## K₅As₃O₁₀ (space group P2₁2₁2₁)
r2SCAN results
occupation n_3p per K atom: 6.0
occupied K 3p band centre relative to the VBM: -11.22 eV
occupation n_4s per As atom: 0.5
occupied As 4s band centre relative to the VBM: -7.89 eV
occupation n_4p per As atom: 1.3
occupied As 4p band centre relative to the VBM: -4.15 eV

## WSBr₂I₂ (space group P1)
HSE06 results
CBM effective mass: 1.54 m_0

## Li₂TiN₂ (space group P-3m1), under uniaxial strain of +2.4% in the [1-100] direction, other dimensions fixed
r2SCAN results
minimum optical phonon frequency ω_min at the Γ point (imaginary modes negative): -54.42 1/cm
orientationally averaged electronic relative permittivity ε_r,∞: 8.892
zero-frequency electronic refractive index (directional average): 2.982

## C18H14ClNO4 (space group P-1)
r2SCAN+rVV10 results
occupation n_2p per C atom: 2.7
occupied C 2p band centre relative to the VBM: -4.98 eV
occupation n_1s per H atom: 0.7
occupied H 1s band centre relative to the VBM: -5.66 eV
occupation n_2p per O atom: 4.5
occupied O 2p band centre relative to the VBM: -4.19 eV